Task: estimate the r2SCAN+rVV10 result for Bi4La2ScY (space group P2/m).
Answer: elastic constant C44 46.9 GPa, elastic constant C55 46.1 GPa, elastic constant C66 33.2 GPa, elastic constant C15 -17.6 GPa, elastic constant C25 18.0 GPa and elastic constant C35 -0.1 GPa